Simulation summary

Task: estimate the DFT (r2SCAN) result for non-crystalline W52Ta26Si15P7 (remark: a learned potential made the glass; this method failed its lab check).
Answer: total thermal conductivity (600 K) 9.01 W/(m K)

Q: What does DFT (r2SCAN) give for glassy B40N10W50 (remark: a learned potential made the glass; this method failed its lab check)?
A: The total thermal conductivity (100 K) is 1.62 W/(m K), the total thermal conductivity (150 K) is 2.30 W/(m K), the total thermal conductivity (200 K) is 2.96 W/(m K), the total thermal conductivity (250 K) is 3.60 W/(m K), the total thermal conductivity (400 K) is 5.50 W/(m K) and the total thermal conductivity (500 K) is 6.80 W/(m K).

Q: What does DFT (r2SCAN) give for non-crystalline W76Al24 (remark: a learned potential made the glass; some cells are partly ordered; this method failed its lab check)?
A: The total thermal conductivity (100 K) is 1.85 W/(m K), the total thermal conductivity (150 K) is 2.62 W/(m K), the total thermal conductivity (200 K) is 3.36 W/(m K), the total thermal conductivity (250 K) is 4.10 W/(m K), the total thermal conductivity (400 K) is 6.30 W/(m K) and the total thermal conductivity (500 K) is 7.78 W/(m K).

Task: estimate the DFT (r2SCAN) result for amorphous B40Mo31W19Ti10 (remark: a learned potential made the glass; this method failed its lab check).
Answer: total thermal conductivity (600 K) 9.20 W/(m K)